crystal	symmetry	theory	result
Rh2NiY2	Immm	r²SCAN	energy above hull 67 meV/atom; cohesive energy 5.41 eV/atom; states at Fermi level 0.47 per eV per atom; unenhanced Sommerfeld coefficient 5.60 mJ/(mol K²); density 7.78 g/cm³
GaMn2WB4	Pmmm	PBEsol+DMFT	electronic heat capacity coefficient γ 53.664 mJ/(mol K²)
Mo4WNb	Cmmm	PBEsol+DMFT	electronic heat capacity coefficient γ 7.830 mJ/(mol K²)
RhBiSr3O6	R-3c	r²SCAN	vibrational entropy (50 K) 22 J/(mol K); vibrational entropy (100 K) 78 J/(mol K); vibrational entropy (200 K) 190 J/(mol K); vibrational entropy (298 K) 277 J/(mol K); vibrational entropy (600 K) 453 J/(mol K); vibrational entropy (1000 K) 590 J/(mol K)
RhAs2	P21/c	r²SCAN	vibrational entropy (50 K) 4.5 J/(mol K); vibrational entropy (100 K) 21.6 J/(mol K); vibrational entropy (200 K) 57.9 J/(mol K); vibrational entropy (298 K) 84.3 J/(mol K); vibrational entropy (600 K) 134.1 J/(mol K); vibrational entropy (1000 K) 171.9 J/(mol K)
SnAgDy	P63mc	r²SCAN	isochoric heat capacity (50 K) 36.9 J/(mol K); isochoric heat capacity (100 K) 60.6 J/(mol K); isochoric heat capacity (200 K) 70.8 J/(mol K); isochoric heat capacity (298 K) 72.9 J/(mol K); isochoric heat capacity (600 K) 74.4 J/(mol K); isochoric heat capacity (1000 K) 74.7 J/(mol K)
SnPd2La2P	P-6m2	r²SCAN	energy above hull 67 meV/atom; cohesive energy 4.93 eV/atom; states at Fermi level 0.41 per eV per atom; unenhanced Sommerfeld coefficient 5.82 mJ/(mol K²); density 7.46 g/cm³; formation energy with spin-orbit coupling -1.146 eV/atom
NdPd2Ge2	I4/mmm	PBEsol+DMFT	electronic heat capacity coefficient γ 6.010 mJ/(mol K²)